DFT results

[r2SCAN+rVV10] SiC in P-6m2: volume of the conventional unit cell = 56.05 Å³, number of formula units Z = 2, volume per atom = 14.01 Å³
[PBEsol] Zr2Pd7 in No. 12: volume of the conventional unit cell (18 atoms) = 290.0 Å³, volume per atom = 16.11 Å³